DFT results

Formula; Space group; Method; Result
V2FeRuAs2; Pm; r2SCAN meta-GGA; "unit cell volume 353.3 Å³; number of formula units Z 4"
Ti2MoPd; P4/mmm; HSE06 hybrid DFT; cell volume (4 atoms) 62.31 Å³
Zn2SeTe; P-4m2; PET-MAD-S 1.6 (machine-learned potential); "unit cell volume 102.2 Å³; number of formula units Z 1; volume per atom 25.55 Å³"
Cd3Mn5O12; P1; DFT (PBE); unit cell volume (Z = 1) 224.2 Å³
Ac3SnSe3; C2; r2SCAN+rVV10; "cell volume V 867.7 Å³; number of formula units Z 4"
monoclinic Ga2O3; -; GFN1-xTB (tight binding); cell volume (Z = 4) 223.6 Å³
cubic BaTiO3; -; r2SCAN meta-GGA; "cell volume 63.85 Å³; number of atoms in the cell 5; volume per atom 12.77 Å³"
YAg3Ni4O12; Im-3; r2SCAN+U; unit cell volume (40 atoms) 400.8 Å³
La5Co12Al54; P6/mmm; r2SCAN meta-GGA; "unit-cell volume 1225 Å³; number of atoms in the cell 71"
Ca4Mg; C2/m; r2SCAN meta-GGA; "conventional cell volume 386.8 Å³; number of formula units Z 2"
NaCrSi2O6; C2/c; BLYP; "volume of the unit cell 444.8 Å³; number of atoms in the cell 40"
L12 Pd3Fe; Pm-3m; r2SCAN meta-GGA; "unit cell volume 57.60 Å³; number of atoms in the cell 4"
SrPbTi2O6; P4mm; MACE-MPA-0 (machine-learned potential); "volume of the unit cell 127.4 Å³; number of formula units Z 1"
LaMo2Sn2C; P4/mmm; HSE06 hybrid DFT; unit-cell volume (6 atoms) 114.8 Å³
Hf3Te4S2; P3m1; r2SCAN+rVV10; "cell volume 251.0 Å³; number of formula units Z 1"
CsAl3(Se2O5)3(SeO3)2; P-62c; r2SCAN+rVV10; "cell volume (66 atoms) 961.6 Å³; volume per atom 14.57 Å³"
MgHfGa2; P4/mmm; DFT (PBEsol); volume of the conventional unit cell (Z = 1) 68.97 Å³
TaNbAs2P2; Pm; HISS; "cell volume V 199.4 Å³; number of atoms in the cell 12; volume per atom 16.62 Å³"
TiAu3; R-3m; r2SCAN+D3(BJ); "unit cell volume (hexagonal axes) 206.2 Å³; number of formula units Z 3"
YHfCu4; P4/mmm; DFT (PBEsol); "unit cell volume 94.34 Å³; number of formula units Z 1; volume per atom 15.72 Å³"
TiMo3Se4Te4; P3m1; PBE+D3(BJ); "volume of the unit cell 264.5 Å³; number of atoms in the cell 12"
ordered In0.5Sc0.5N; P3m1; DFT-LDA; "conventional cell volume 56.97 Å³; number of atoms in the cell 4"
Li2HgCl4; Imma; r2SCAN+rVV10; "cell volume V 603.7 Å³; number of atoms in the cell 28; volume per atom 21.56 Å³"
HgMg3S3Se; P3m1; DFT (PBE); "volume of the unit cell (8 atoms) 199.7 Å³; volume per atom 24.96 Å³"
TiFeAs; Pnma; r2SCAN meta-GGA; cell volume V (12 atoms) 169.6 Å³
ordered PdGe0.5Si0.5; Pmn2_1; DFT (PBEsol); "volume of the conventional unit cell 123.8 Å³; number of atoms in the cell 8"
BaScPt2Zn; I-4m2; HSE06 hybrid DFT; cell volume (10 atoms) 225.2 Å³
WMo2; C2/m; PET-OMAD-S (machine-learned potential); "unit cell volume (12 atoms) 185.5 Å³; volume per atom 15.46 Å³"
Sr2AlO3F; P4/nmm; r2SCAN meta-GGA; "conventional cell volume (Z = 2) 183.3 Å³; volume per atom 13.09 Å³"
ordered Hf0.5Zr0.5O2; Pc; DFT (PBEsol); "volume of the conventional unit cell 137.6 Å³; number of atoms in the cell 12"
Li7Cu2Cl11; P-1; r2SCAN meta-GGA; unit cell volume (Z = 1) 389.4 Å³
In2S3; Cc; HSE06 hybrid DFT; "unit cell volume 535.0 Å³; number of formula units Z 4; volume per atom 26.75 Å³"